DFT results

1. tetragonal V<sub>5</sub>Si<sub>3</sub>(110) on a hexagonal La(0001) substrate: r²SCAN+rVV10 ideal work of separation 3.00 J/m^2, shortest film–substrate distance 2.59 Å, contact potential difference Φ(film) − Φ(substrate) 1.50 eV
2. BaMnO<sub>9</sub>Si<sub>3</sub> in #188: r²SCAN+U and HSE06 (remark: signs depend on the cell's orientation) piezo coefficient d22 -0.3 pC/N
3. Cd2GeCl6 in P-31m: r²SCAN+rVV10 electron effective mass 0.60 mₑ
4. CuH<sub>10</sub>C<sub>10</sub>P<sub>2</sub>O<sub>2</sub>I in #5, n-type conduction: r²SCAN+SOC maximum power factor divided by relaxation time at 300 K 6.1 ×10¹⁰ W/(m K² s), maximum power factor divided by relaxation time at 600 K 9.0 ×10¹⁰ W/(m K² s), maximum power factor divided by relaxation time at 900 K 10 ×10¹⁰ W/(m K² s)
5. Cr<sub>2</sub>F<sub>6</sub>In in #5: r²SCAN+U mean atomic volume 17 Å³/atom
6. C<sub>2</sub>Cl<sub>9</sub>Pr<sub>5</sub> in #2: hybrid DFT (HSE06) (remark: 4f levels left out) theoretical smallest direct gap 2.25 eV
7. NaS<sub>2</sub> in #122, F substitutional on S, site 16e at 0.03 0.25 0.3: r²SCAN with HSE06 band edges (remark: further charges may be stable) 300 K emission peak width (FWHM) for capture of a CBM electron by the 0 charge state 0.40 eV
8. Ni<sub>3</sub>Pt<sub>4</sub>Ru<sub>2</sub> in #12: DFT (r2SCAN) main component V<sub>zz</sub> of the EFG tensor at Ru -1.62 ×10²¹ V/m², absolute value of eQV_zz/h at the ruthenium nucleus 18.0 MHz, position of the highest-frequency peak in the ruthenium NQR spectrum 4.98 MHz